InSe2 (P1, no. 1) / LAK / volume of the unit cell (6 atoms) 190.4 Å³
Ba3SrAg4 (Pm, no. 6) / r2SCAN meta-GGA / volume of the unit cell 281.2 Å³ / number of atoms in the cell 8
Mg2PdSn2 (I41/amd) / r2SCAN meta-GGA / volume of the unit cell (20 atoms) 429.0 Å³
LaThN2Br (P3m1, no. 156) / r²SCAN+rVV10 / volume of the unit cell (Z = 1) 108.6 Å³ / volume per atom 21.72 Å³
SnGe2Si21 (Cmm2, no. 35) / GFN1-xTB (tight binding) / volume of the unit cell 1134 Å³ / number of atoms in the cell 48
SrGeSeS (P21, no. 4) / r²SCAN+rVV10 / volume of the unit cell (16 atoms) 406.4 Å³
HfTi2GeC4 (P3m1, no. 156) / SevenNet-0 (machine-learned potential) (remark: doubtful: it relaxed to a cell whose proportions differ from the given one's by over 8%) / volume of the unit cell (Z = 1) 106.1 Å³
Au4InSb (F-43m) / DFT (PBEsol) / volume of the unit cell 483.9 Å³ / number of atoms in the cell 24
YZrAsS5 (P21, no. 4) / r²SCAN+rVV10 / volume of the unit cell (Z = 4) 653.4 Å³
Sr6Ru2MnO12 (C2/m) / PBE+U / volume of the unit cell (42 atoms) 596.0 Å³
HfNiSi4 (R-3m, no. 166) / DFT (PBE) / volume of the unit cell (hexagonal axes) 283.4 Å³ / number of formula units Z 3
TiMnGa (I4mm) / HSE06 hybrid DFT / volume of the unit cell (6 atoms) 80.83 Å³
MgCdTi2O6 (R3, no. 146) / HSE06 hybrid DFT / volume of the unit cell (hexagonal axes) 327.6 Å³ / number of formula units Z 3
Hf3Pt (Pm-3n, no. 223) / BEEF-vdW / volume of the unit cell (8 atoms) 158.7 Å³
NbN (niobium mononitride) (P63mc, no. 186) / PET-OMAD-S (machine-learned potential) / volume of the unit cell (Z = 2) 51.31 Å³
Zr2MnIr4Si3 (P-4m2, no. 115) / r2SCAN meta-GGA / volume of the unit cell 158.5 Å³ / number of atoms in the cell 10 / volume per atom 15.85 Å³
CuNi2AuIn2 (Cmmm, no. 65) / DFT (PBEsol) / volume of the unit cell 202.2 Å³ / number of atoms in the cell 12
AgGaP2O7 (P21/c, no. 14) / r2SCAN meta-GGA / volume of the unit cell 529.8 Å³ / number of atoms in the cell 44
FrAgAt2 (P4/nmm, no. 129) / r²SCAN+rVV10 / volume of the unit cell (Z = 2) 362.2 Å³ / volume per atom 45.27 Å³
Ce2SnPbO6 (R3, no. 146) / r2SCAN meta-GGA (remark: doubtful: this method may have relaxed the cell to another structure than the given one) / volume of the unit cell (hexagonal axes) 529.1 Å³ / number of formula units Z 3 / volume per atom 17.64 Å³
Y4Pt3Pd (P4/mmm, no. 123) / DFT-LDA / volume of the unit cell 160.6 Å³ / number of formula units Z 1 / volume per atom 20.08 Å³
Nb3Cu (P4/nmm, no. 129) / r2SCAN meta-GGA / volume of the unit cell 132.4 Å³ / number of formula units Z 2
Mn2P2O7 (P21/c) / r2SCAN meta-GGA / volume of the unit cell (Z = 2) 249.6 Å³ / volume per atom 11.35 Å³
Ir5RhPt2Al8 (Fmmm, no. 69) / PET-OMat-S (machine-learned potential) / volume of the unit cell (64 atoms) 893.8 Å³ / volume per atom 13.96 Å³